Calculated properties

We ran r2SCAN on PtCo2Sb6 in P-31m and found that its interband ε2 (3 eV) is 21 and its interband ε2 (5 eV) is 7.3.
When La5AsTe4 in I4/mmm is calculated with r2SCAN+rVV10, the bulk modulus is 62 GPa.